Calculated properties

β-Ba2TiO4, temperature: 300; r²SCAN+U; lattice thermal conductivity along the most conductive direction at 300 K (BTE, r2SCAN+U) 1.52 W/(m·K); average κ_L at 300 K without isotope scattering (r2SCAN+U, phonon BTE) 1.25 W/(m·K); Γ_4ph/Γ_total of heat-carrying phonons at 300 K (r2SCAN+U, BTE) 13.3 %; thermal-conductivity-weighted median phonon mean free path Λ_50 at 300 K (Boltzmann transport, r2SCAN with Hubbard U) 13.5 nm; a-axis lattice thermal conductivity κ_lat at 300 K (r2SCAN+U, phonon BTE) 1.12 W/(m·K); b-axis lattice thermal conductivity κ_l at T = 300 K from Boltzmann transport theory at the r²SCAN+U level 1.52 W/(m·K)
NaTi2BrCl8 (No. 4); r²SCAN+U+rVV10; lattice thermal conductivity along the most conductive direction at 300 K (BTE, r2SCAN+U) 0.67 W/(m·K)
Sr2MgWO6 (No. 87), temperature: 300; r²SCAN+U; lattice thermal conductivity along the most conductive direction at 300 K (BTE, r2SCAN+U) 3.01 W/(m·K); average κ_L at 300 K without isotope scattering (r2SCAN+U, phonon BTE) 2.67 W/(m·K); Γ_4ph/Γ_total of heat-carrying phonons at 300 K (r2SCAN+U, BTE) 18.6 %; thermal-conductivity-weighted median phonon mean free path Λ_50 at 300 K (Boltzmann transport, r2SCAN with Hubbard U) 2.7 nm; a-axis lattice thermal conductivity κ_lat at 300 K (r2SCAN+U, phonon BTE) 2.46 W/(m·K); b-axis lattice thermal conductivity κ_l at T = 300 K from Boltzmann transport theory at the r²SCAN+U level 2.46 W/(m·K)
CrWO4 (Cmmm), temperature: 300; r²SCAN+U (remark: without scattering by spins); lattice thermal conductivity along the most conductive direction at 300 K (BTE, r2SCAN+U) 62.70 W/(m·K); average κ_L at 300 K without isotope scattering (r2SCAN+U, phonon BTE) 41.91 W/(m·K); a-axis lattice thermal conductivity κ_lat at 300 K (r2SCAN+U, phonon BTE) 31.35 W/(m·K); b-axis lattice thermal conductivity κ_l at T = 300 K from Boltzmann transport theory at the r²SCAN+U level 29.93 W/(m·K); κ_L along c at 300 K (r2SCAN+U, phonon BTE) 62.70 W/(m·K)